First-principles data

[HSE06] wurtzite GaN, N–P complex (N(i)–P(N)): total spin moment for q = +1 = 0 μB, total spin moment for q = 0 = 1 μB, total spin moment for q = -1 = 0 μB
[HSE06] zinc-blende GaP, vacancy–Mg complex (V(Ga)–Mg(Ga)) (remark: Mg_Ga–v_Ga can rearrange into a lower defect): total spin moment for q = -2 = 0 μB, total spin moment for q = -3 = 1 μB, total spin moment for q = -4 = 0 μB
[HSE06] bixbyite In2O3 [Ia-3], interstitial H: total spin moment for q = +1 = 0 μB
[HSE06] baddeleyite-type HfO2, Li–Y complex (Li(i)–Y(Hf)) (remark: some electrons of Y_Hf–Li_i(-2) may be the host's own): total spin moment for q = -2 = 0 μB
[HSE06] C [Fd-3m], As on C's site next to Mg on C's site: total spin moment for q = +1 = 0 μB, total spin moment for q = 0 = 1 μB, total spin moment for q = -1 = 0 μB
[HSE06] diamond cubic Si [Fd-3m], In on Si's site next to interstitial Na: total spin moment for q = 0 = 0 μB
[HSE06] h-BN, vacancy–Mg complex (V(B)–Mg(B)) (remark: Mg_B–v_B(-3) may not be converged; Mg_B–v_B can rearrange into a lower defect): total spin moment for q = -3 = 1 μB
[HSE06] molybdenite (MoS2) [P6_3/mmc, No. 194], vacancy–Ti complex (V(S)–Ti(Mo)) (remark: another spin is within 0.1 eV): total spin moment for q = 0 = 0 μB
[HSE06] monoclinic ZrO2 [P21/c], La on Zr's site next to Y on Zr's site: total spin moment for q = 0 = 0 μB, total spin moment for q = -2 = 0 μB
[HSE06] alpha-quartz SiO2 [P3221], Ge on Si's site next to S on O's site: total spin moment for q = +1 = 1 μB, total spin moment for q = 0 = 0 μB, total spin moment for q = -1 = 1 μB
[HSE06] tungstenite (WS2) [P6_3/mmc, No. 194], Ti replacing W: total spin moment for q = 0 = 0 μB, total spin moment for q = -1 = 1 μB, total spin moment for q = -2 = 0 μB
[HSE06] α-Al2O3 [R-3c], Hf on Al's site next to N on O's site (remark: Hf_Al–N_O(+4) may not be converged): total spin moment for q = +4 = 0 μB
[HSE06] rutile TiO2, vacancy–Nb complex (V(O)–Nb(Ti)) (remark: sensitive to the host's soft mode): total spin moment for q = 0 = 3 μB